First-principles data

## monoclinic Ba2CuAgCd2S5 in Cm, +2.25% biaxial strain in the (001) plane, other dimensions held
DFT (PBEsol) results
strain energy: 8.840 meV per atom
mean in-plane stress σ_∥ (positive = tensile): 2.633 GPa

## cubic Bi12SnO20 (bismuth tin oxide) in I23, Bi self-interstitial (Bi_i)
r²SCAN with HSE06 band edges results
remark: further charges may be stable
(+3/+1) transition level above the valence band: 2.45 eV

## tetragonal intermetallic Fe4Al3 in I4/mmm
DFT (PBEsol) results
ħω_p for each spin channel: 1.9 eV
density of states at the Fermi level per spin: 0.27 per eV per atom
EPC constant λ (each spin): 0.39
transport e-ph coupling strength for each spin direction: 0.31

## rhombohedral Zr2CN in R-3m
r2SCAN meta-GGA results
elastic constant C11: 488 GPa
elastic constant C12: 122 GPa
elastic constant C13: 136 GPa
elastic constant C33: 464 GPa
elastic constant C44: 186 GPa
elastic constant C14: 11.9 GPa

## scheelite-type NaReO4
HSE06 hybrid DFT results
calculated E_gap: 5.14 eV

## monoclinic SrC (strontium carbide) in C2/m
r²SCAN+rVV10 results
elastic constant C11: 52.1 GPa
elastic constant C12: 10.2 GPa
elastic constant C13: 16.9 GPa
elastic constant C22: 59.3 GPa
elastic constant C23: 7.1 GPa
elastic constant C33: 51.3 GPa

## monoclinic Tl3NpTi2Te6 (thallium neptunium titanium telluride) in C2/m
r²SCAN+rVV10 results
principal EFG component V_zz at the Ti site: 6.14 ×10²¹ V/m²
asymmetry parameter η of the Ti EFG tensor: 0.03
modulus of the titanium nuclear quadrupole coupling e²Qq/h: 36.7 MHz
maximum titanium nuclear quadrupole resonance (NQR) frequency: 7.86 MHz

## monoclinic LaLuTa2O8 (lanthanum lutetium tantalum oxide) in C2
r2SCAN meta-GGA results
lowest zone-center optical phonon frequency (negative if imaginary): 97.38 1/cm
one-third of the trace of the high-frequency dielectric tensor: 4.366
n_∞ (orientational average): 2.090

## tetragonal AgCdAuGeTe4 (101) in I-4
r2SCAN meta-GGA results
γ_surf: 0.26 J m⁻²

## cubic SrZrF6 (strontium zirconium fluoride) in Fm-3m
DFT (PBEsol) results
lowest zone-center optical phonon frequency (negative if imaginary): 29.66 1/cm
one-third of the trace of the high-frequency dielectric tensor: 1.924
n_∞ (orientational average): 1.387
birefringence (n_e − n_o): 0.000

## trigonal Y2CuAuGe2 (yttrium copper gold germanide) in P3m1
r2SCAN meta-GGA results
⟨q_Bader⟩(Y): 1.74 e
⟨q_Bader⟩(Cu): -0.48 e
⟨q_Bader⟩(Au): -1.26 e
⟨q_Bader⟩(Ge): -0.87 e

## triclinic ZnVP2O7 in P-1
r²SCAN+U results
principal EFG component V_zz at the Zn site: 5.75 ×10²¹ V/m²
asymmetry parameter η of the Zn EFG tensor: 0.85
modulus of the zinc nuclear quadrupole coupling e²Qq/h: 17.0 MHz
maximum zinc nuclear quadrupole resonance (NQR) frequency: 4.60 MHz
principal EFG component V_zz at the V site: 1.85 ×10²¹ V/m²
asymmetry parameter η of the V EFG tensor: 0.77

## orthorhombic intermetallic PrPt in Cmcm
r2SCAN meta-GGA results
density of states at the Fermi level: 0.64 per eV per atom

## monoclinic intermetallic Ag4Au in C2/m
r2SCAN meta-GGA results
rigidity modulus: 30.5 GPa
Young modulus: 83.8 GPa
Poisson's ratio (μ): 0.38
mass density: 12 g/cm³
bulk modulus: 112 GPa
universal anisotropy index A^U: 1.3

## trigonal H2Zn2O3 in P-3m1
DFT-LDA results
volume per atom: 8.0 Å3/atom

## monoclinic Rb2Ce2PuS6 (rubidium cerium plutonium sulfide) in C2/m
r²SCAN+rVV10 results
DOS at the Fermi level (SOC included): 1.19 per eV per atom

## tetragonal intermetallic Fe5Ni4 in I4/mmm
r2SCAN meta-GGA results
volume per atom: 11.2 Å3/atom

## TiRh6Al in P4/mmm
r2SCAN meta-GGA results
Ti 3d partial density of states at the Fermi level per eV per Ti atom: 0.60
Rh 4d partial density of states at the Fermi level per eV per Rh atom: 0.80
Al 3p partial density of states at the Fermi level per eV per Al atom: 0.11

## cubic intermetallic Pt3Al in Pm-3m
r2SCAN meta-GGA results
shortest Pt–Al distance: 2.75 Å
closest Pt–Pt contact distance: 2.75 Å

## KLa2AgTe4 in P2/m
r2SCAN meta-GGA results
ion-clamped dielectric constant (r²SCAN): 6.82

## hexagonal Zr5FeSb3 (zirconium iron antimonide) in P6_3/mcm
r2SCAN meta-GGA results
density of states at the Fermi level: 0.56 per eV per atom

## Pd5PtZn4 in P4/mmm
r2SCAN meta-GGA results
average atomic basin volume of palladium from Bader analysis: 16.0 Å^3
average atomic basin volume of platinum from Bader analysis: 17.3 Å^3
average atomic basin volume of zinc from Bader analysis: 11.0 Å^3

## trigonal Ta2HfSi3C6 in P3m1
MACE-MPA-0 (machine-learned potential) results
lowest zone-center optical phonon frequency (negative if imaginary): 36.70 1/cm

## tetragonal Sr2ScW2N6 (strontium scandium tungsten nitride) in I4/mmm
r2SCAN meta-GGA results
mass density: 7.46 g/cm³
atomisation energy per atom: 5.90 eV atom⁻¹
DOS at E_F: 0.11 per eV per atom

## monoclinic VSiO3 (110) in C2/c
r²SCAN+U results
γ_surf: 1.33 J m⁻²

## monoclinic AlPoI in P2_1/c
r²SCAN+rVV10 results
principal EFG component V_zz at the Al site: -0.61 ×10²¹ V/m²
asymmetry parameter η of the Al EFG tensor: 0.82
modulus of the aluminum nuclear quadrupole coupling e²Qq/h: 2.16 MHz
maximum aluminum nuclear quadrupole resonance (NQR) frequency: 0.587 MHz
principal EFG component V_zz at the Po site: -24.9 ×10²¹ V/m²
asymmetry parameter η of the Po EFG tensor: 0.73

## tetragonal K2Ca2SbP in P4mm
r²SCAN+rVV10 results
electron DOS effective mass: 0.88 m_0
CB effective density of states at room temperature: 2.1e+19 per cm³
energy of the next conduction band above the lowest one: 0.30 eV
hole eff. mass: 3.2 m_0
hole density-of-states effective mass: 14 m_0
N_V (300 K): 1.3e+21 per cm³

## monoclinic Mg2Zn9GeF24 in C2/m
derived from HSE06, and from the study of self-trapping (r²SCAN, with the carrier's self-interaction removed), with any spin-orbit correction results
calculated band gap (including any spin-orbit correction) minus the self-trapped hole level depth: 1.44 eV

## monoclinic Zr2BiAsSe2 in Cm
AM05 results
remark: doubtful: it includes the strain energy of another functional's geometry
formation energy referenced to the Immm phases of ZrAsSe and ZrBiSe: -15.86 meV per atom

## ZrPdSi in Pnma
PBEsol+DMFT at 600 K with a fixed double counting, paramagnetic results
DMFT gap in the paramagnetic phase: 0.0 eV
effective mass enhancement from dynamical mean-field theory: 1.00
coefficient of the T-linear electronic heat capacity per formula unit in DMFT: 0.5 mJ/(mol K²)
highest DMFT-calculated instantaneous local moment along the quantization axis: 0.79 Bohr magnetons
DMFT long-time local moment along one axis in the paramagnetic state, maximum over sites: 0.00 Bohr magnetons

## CsBiVCl6 in P312
r²SCAN+U+rVV10 shifted to the HSE06 gap results
direct absorption onset at α = 1 μm⁻¹: 3.36 eV
calculated excess of the optical onset over the energy gap: 0.14 eV
direct absorption onset at α = 10 μm⁻¹: 3.78 eV
α_dir(589 nm): 0.00 per μm
ideal solar cell efficiency for a 0.5 μm thick absorber with direct absorption only: 1.8 %

## hexagonal intermetallic Nb6FeBi2 in P-62m
DFT (PBEsol) results
electronic density of states near the Fermi level (within about 0.2 eV): 0.780 states/eV per atom